With r2SCAN, we obtain for Cu4SrSi (Cmmm, orthorhombic) an energy above hull of 47 meV/atom, a cohesive energy of 3.84 eV/atom, a states at Fermi level of 0.42 per eV per atom, an unenhanced Sommerfeld coefficient of 5.88 mJ/(mol K²) and a density of 6.52 g/cm³.
Calculations on Cu4AgIr2Ru (R-3m, rhombohedral) with PBEsol+DMFT yield an electronic heat capacity coefficient γ of 30.904 mJ/(mol K²).
Calculations on NiLa (Cmcm, orthorhombic) with r2SCAN yield an energy above hull of 0.0 meV/atom, a cohesive energy of 4.56 eV/atom, a states at Fermi level of 0.79 per eV per atom, an unenhanced Sommerfeld coefficient of 3.74 mJ/(mol K²) and a density of 7.21 g/cm³. Measurements on NiLa (Cmcm) find a Sommerfeld coefficient of 5 mJ/(mol K²).
With r²SCAN+rVV10, we obtain for Ca2Cu (Pnma) a vibrational entropy (50 K) of 14.1 J/(mol K), a vibrational entropy (100 K) of 44.1 J/(mol K), a vibrational entropy (200 K) of 88.5 J/(mol K), a vibrational entropy (298 K) of 116.7 J/(mol K), a vibrational entropy (600 K) of 168.0 J/(mol K) and a vibrational entropy (1000 K) of 206.1 J/(mol K).